Calculated properties

* hexagonal Bi₃PdZr₅ (space group #193): r2SCAN meta-GGA formation energy relative to the convex hull 0.0 meV per atom, cohesive energy 4.93 eV atom⁻¹, density of states at the Fermi energy 0.62 per eV per atom, band value of the electronic specific heat coefficient 13.14 mJ/(mol K²), density 9.84 g/cm3, ΔEf with SOC -0.513 eV atom⁻¹
* hexagonal ScTi₅ (space group #189): PBEsol+DMFT Sommerfeld constant 17.148 mJ/(mol K²)
* hexagonal B₃H₁₈LiMgN₂ (space group #176): r2SCAN meta-GGA constant-volume heat capacity (Cv, 50 K) 42 J/(mol K), constant-volume heat capacity (Cv, 100 K) 118 J/(mol K), constant-volume heat capacity (Cv, 200 K) 210 J/(mol K), constant-volume heat capacity (Cv, 298 K) 262 J/(mol K), constant-volume heat capacity (Cv, 600 K) 380 J/(mol K), constant-volume heat capacity (Cv, 1000 K) 472 J/(mol K)
* Rb3Ag2CrBr9 (space group P-3m1): r2SCAN+U+rVV10 formation energy relative to the convex hull 25 meV per atom, density of states at the Fermi energy 0.16 per eV per atom, band value of the electronic specific heat coefficient 5.5 mJ/(mol K²), density 4.59 g/cm3
* HfTiMoAl (space group F-43m): r2SCAN meta-GGA formation energy relative to the convex hull 59 meV per atom, cohesive energy 5.35 eV atom⁻¹, density of states at the Fermi energy 0.66 per eV per atom, band value of the electronic specific heat coefficient 6.16 mJ/(mol K²), density 8.41 g/cm3, ΔEf with SOC -0.285 eV atom⁻¹
* tetragonal GaIr₄Si₃Sr₂ (space group #115): r2SCAN meta-GGA cohesive energy 5.74 eV atom⁻¹, density of states at the Fermi energy 0.38 per eV per atom, band value of the electronic specific heat coefficient 8.9 mJ/(mol K²), density 10.23 g/cm3, ΔEf with SOC -0.827 eV atom⁻¹
* monoclinic Au₃GaPd₆ (space group #11): r2SCAN meta-GGA formation energy relative to the convex hull 7 meV per atom, cohesive energy 4.03 eV atom⁻¹, density of states at the Fermi energy 0.52 per eV per atom, band value of the electronic specific heat coefficient 12.3 mJ/(mol K²), density 13.83 g/cm3, ΔEf with SOC -0.265 eV atom⁻¹
* trigonal CNNb₄P₂ (space group #164): PBEsol+DMFT Sommerfeld constant 9.928 mJ/(mol K²)
* monoclinic AsNiTi₂ (space group #11): r2SCAN meta-GGA formation energy relative to the convex hull 71 meV per atom, cohesive energy 4.97 eV atom⁻¹, density of states at the Fermi energy 0.67 per eV per atom, band value of the electronic specific heat coefficient 6.36 mJ/(mol K²), density 6.42 g/cm3
* orthorhombic ordered Zr₀.₂₅Ti₀.₇₅N (space group #65): r2SCAN, quasi-harmonic to first order, at constant pressure, with the electrons' part, if any Cp(300 K) from r2SCAN 39.0 J/(mol K)
* Zr6TiSb2 (space group P-62m): r2SCAN meta-GGA formation energy relative to the convex hull 26 meV per atom, cohesive energy 5.37 eV atom⁻¹, density of states at the Fermi energy 0.50 per eV per atom, band value of the electronic specific heat coefficient 10.62 mJ/(mol K²), density 6.91 g/cm3, ΔEf with SOC -0.487 eV atom⁻¹
* hexagonal BaGaPt₂ (space group #194): r2SCAN meta-GGA formation energy relative to the convex hull 65 meV per atom, cohesive energy 4.90 eV atom⁻¹, density of states at the Fermi energy 0.39 per eV per atom, band value of the electronic specific heat coefficient 3.64 mJ/(mol K²), density 10.43 g/cm3, ΔEf with SOC -0.802 eV atom⁻¹